r²SCAN + spin-orbit coupling gives holes in B1 lanthanum bismuthide (remark: The undoped crystal's own electrons and holes change the coefficient by 10 μV/K or more up to 10²⁰ per cm³ at 300 K, up to 10²⁰ at 600 K and up to 10²¹ at 900 K, and the second set's often at heavier doping and lower temperature too. Those values, of which some even have their sign reversed, hang on the overlap, and on giving electrons and holes the same relaxation time. r2SCAN can close a real gap. HSE06 gives these bands no gap) a Seebeck coefficient at 300 K (doping 1e+18 per cm³) of -11 μV/K, a Seebeck coefficient at 300 K (doping 1e+19 per cm³) of -11 μV/K, a Seebeck coefficient at 300 K (doping 1e+20 per cm³) of -9 μV/K and a Seebeck coefficient at 300 K (doping 1e+21 per cm³) of 32 μV/K.

r²SCAN + spin-orbit coupling gives electrons in KNaTeO₃·3H₂O (space group P31c) a Seebeck coefficient at 300 K (doping 1e+18 per cm³) of -646 μV/K, a Seebeck coefficient at 300 K (doping 1e+19 per cm³) of -448 μV/K, a Seebeck coefficient at 300 K (doping 1e+20 per cm³) of -253 μV/K and a Seebeck coefficient at 300 K (doping 1e+21 per cm³) of -81 μV/K.

r²SCAN + spin-orbit coupling predicts that holes in CsGa₇ (space group R3̄m) (remark: The undoped crystal's own electrons and holes change the coefficient by 10 μV/K or more up to 10²⁰ per cm³ at 300 K, up to 10²⁰ at 600 K and up to 10²⁰ at 900 K, and the second set's often at heavier doping and lower temperature too. Those values, of which some even have their sign reversed, hang on the overlap, and on giving electrons and holes the same relaxation time. r2SCAN can close a real gap. HSE06 gives these bands no gap) has a Seebeck coefficient at 300 K (doping 1e+18 per cm³) of -28 μV/K, a Seebeck coefficient at 300 K (doping 1e+19 per cm³) of -28 μV/K, a Seebeck coefficient at 300 K (doping 1e+20 per cm³) of -30 μV/K and a Seebeck coefficient at 300 K (doping 1e+21 per cm³) of 1 μV/K.

r²SCAN + spin-orbit coupling predicts that electrons in MgTi2O5 (space group C2/c) has a Seebeck coefficient at 300 K (doping 1e+18 per cm³) of -703 μV/K, a Seebeck coefficient at 300 K (doping 1e+19 per cm³) of -505 μV/K, a Seebeck coefficient at 300 K (doping 1e+20 per cm³) of -310 μV/K and a Seebeck coefficient at 300 K (doping 1e+21 per cm³) of -134 μV/K.

r²SCAN + spin-orbit coupling gives holes in Cs₂CdFe(CN)₆ (space group Fm3̄m) (remark: The holes are so heavy that they may hop rather than move in bands, which the calculation assumes) a Seebeck coefficient at 300 K (doping 1e+18 per cm³) of 752 μV/K, a Seebeck coefficient at 300 K (doping 1e+19 per cm³) of 554 μV/K, a Seebeck coefficient at 300 K (doping 1e+20 per cm³) of 355 μV/K and a Seebeck coefficient at 300 K (doping 1e+21 per cm³) of 159 μV/K.

r²SCAN + spin-orbit coupling predicts that electrons in Sr2IrTaO6 (space group C2/m) has a Seebeck coefficient at 300 K (doping 1e+18 per cm³) of -596 μV/K, a Seebeck coefficient at 300 K (doping 1e+19 per cm³) of -400 μV/K, a Seebeck coefficient at 300 K (doping 1e+20 per cm³) of -212 μV/K and a Seebeck coefficient at 300 K (doping 1e+21 per cm³) of -55 μV/K.

HSE06 + spin-orbit coupling predicts that holes in Cu3VTe3Se (space group R3m) has a Seebeck coefficient at 300 K (doping 1e+18 per cm³) of 383 μV/K, a Seebeck coefficient at 300 K (doping 1e+19 per cm³) of 194 μV/K, a Seebeck coefficient at 300 K (doping 1e+20 per cm³) of 66 μV/K and a Seebeck coefficient at 300 K (doping 1e+21 per cm³) of 43 μV/K.

r²SCAN + spin-orbit coupling predicts that holes in β-gallia has a Seebeck coefficient at 300 K (doping 1e+18 per cm³) of 766 μV/K, a Seebeck coefficient at 300 K (doping 1e+19 per cm³) of 568 μV/K, a Seebeck coefficient at 300 K (doping 1e+20 per cm³) of 370 μV/K and a Seebeck coefficient at 300 K (doping 1e+21 per cm³) of 180 μV/K.

r²SCAN + spin-orbit coupling predicts that electrons in Ag3SbSe4 (space group I-42m) (remark: The undoped crystal's own electrons and holes change the coefficient by 10 μV/K or more up to 10¹⁸ per cm³ at 300 K, up to 10¹⁹ at 600 K and up to 10²⁰ at 900 K, and the second set's often at heavier doping and lower temperature too. Those values hang on the gap, and on giving electrons and holes the same relaxation time. r2SCAN can close a real gap. HSE06 gives these bands a gap of 0.45 eV) has a Seebeck coefficient at 300 K (doping 1e+18 per cm³) of -76 μV/K, a Seebeck coefficient at 300 K (doping 1e+19 per cm³) of -57 μV/K and a Seebeck coefficient at 300 K (doping 1e+20 per cm³) of -63 μV/K.

HSE06 + spin-orbit coupling predicts that electrons in Bi₂GeO₅ (space group C2/c) has a Seebeck coefficient at 300 K (doping 1e+18 per cm³) of -556 μV/K, a Seebeck coefficient at 300 K (doping 1e+19 per cm³) of -360 μV/K, a Seebeck coefficient at 300 K (doping 1e+20 per cm³) of -175 μV/K and a Seebeck coefficient at 300 K (doping 1e+21 per cm³) of -30 μV/K.

HSE06 + spin-orbit coupling gives holes in RbF·H₂O (space group Pnma) (remark: The holes are so heavy that they may hop rather than move in bands, which the calculation assumes) a Seebeck coefficient at 300 K (doping 1e+18 per cm³) of 804 μV/K, a Seebeck coefficient at 300 K (doping 1e+19 per cm³) of 606 μV/K, a Seebeck coefficient at 300 K (doping 1e+20 per cm³) of 407 μV/K and a Seebeck coefficient at 300 K (doping 1e+21 per cm³) of 210 μV/K.

HSE06 + spin-orbit coupling gives holes in Tl₂SiS₃ (space group P1̄) a Seebeck coefficient at 300 K (doping 1e+18 per cm³) of 590 μV/K, a Seebeck coefficient at 300 K (doping 1e+19 per cm³) of 392 μV/K, a Seebeck coefficient at 300 K (doping 1e+20 per cm³) of 201 μV/K and a Seebeck coefficient at 300 K (doping 1e+21 per cm³) of 54 μV/K.

HSE06 + spin-orbit coupling gives holes in cadmium hydrazinium sulfate (Cd(N₂H₅)₂(SO₄)₂) (space group P1̄) a Seebeck coefficient at 300 K (doping 1e+18 per cm³) of 664 μV/K, a Seebeck coefficient at 300 K (doping 1e+19 per cm³) of 466 μV/K, a Seebeck coefficient at 300 K (doping 1e+20 per cm³) of 272 μV/K and a Seebeck coefficient at 300 K (doping 1e+21 per cm³) of 110 μV/K.

r²SCAN + spin-orbit coupling gives holes in Bi₆TiO₈(PO₄)₂ (space group C2) (remark: The holes are so heavy that they may hop rather than move in bands, which the calculation assumes) a Seebeck coefficient at 300 K (doping 1e+18 per cm³) of 753 μV/K, a Seebeck coefficient at 300 K (doping 1e+19 per cm³) of 554 μV/K, a Seebeck coefficient at 300 K (doping 1e+20 per cm³) of 356 μV/K and a Seebeck coefficient at 300 K (doping 1e+21 per cm³) of 159 μV/K.

r²SCAN + spin-orbit coupling gives electrons in PbTi₂O₅ (space group Pmmn) a Seebeck coefficient at 300 K (doping 1e+18 per cm³) of -637 μV/K, a Seebeck coefficient at 300 K (doping 1e+19 per cm³) of -439 μV/K, a Seebeck coefficient at 300 K (doping 1e+20 per cm³) of -242 μV/K and a Seebeck coefficient at 300 K (doping 1e+21 per cm³) of -65 μV/K.

HSE06 + spin-orbit coupling predicts that electrons in CdSiN₂ (space group I4̄2d) has a Seebeck coefficient at 300 K (doping 1e+18 per cm³) of -352 μV/K, a Seebeck coefficient at 300 K (doping 1e+19 per cm³) of -168 μV/K and a Seebeck coefficient at 300 K (doping 1e+20 per cm³) of -48 μV/K.